DFT results

Task: estimate the r²SCAN+rVV10 result for the (001) surface plane of C₆H₁₂N₂O₆P₂Zn₂ in P2₁/c (Zn termination above O).
Answer: energy of occupied surface states above the valence band maximum 1.58 eV, lowest empty surface level below the bottom of the conduction band 0.91 eV and directionally averaged tensile surface stress -0.7 N/m

Task: estimate the DFT (r2SCAN) result for the (010) surface plane of Nb₂Ba₅O₁₀ in Cmc2₁ (half a plane of Ba termination above half a plane of Ba and O).
Answer: energy of occupied surface states above the valence band maximum 0.36 eV and directionally averaged tensile surface stress 0.5 N/m

Q: What does r²SCAN+U give for the (010) surface plane of TaFeSr₂O₆ in P2₁/c (half a plane of O termination above half a plane of O and Sr₂FeTaO₂)?
A: The energy of occupied surface states above the valence band maximum is 0.49 eV, the lowest empty surface level below the bottom of the conduction band is 0.13 eV and the directionally averaged tensile surface stress is 0.2 N/m.

Q: What does r²SCAN+rVV10 give for the (100) surface plane of Al₂TeS₂ in I4₁md (Al termination above S and Al₂Te₂S₂)?
A: The energy of occupied surface states above the valence band maximum is 0.15 eV, the lowest empty surface level below the bottom of the conduction band is 1.21 eV and the directionally averaged tensile surface stress is -0.2 N/m.

Task: estimate the DFT (r2SCAN) result for the (100) surface plane of GaSrH₅ in Pnma (3 H termination above Ga, 2 H, Sr, Sr, 2 H, Ga, H, 2 H and 3 H).
Answer: energy of occupied surface states above the valence band maximum 0.11 eV and directionally averaged tensile surface stress 0.4 N/m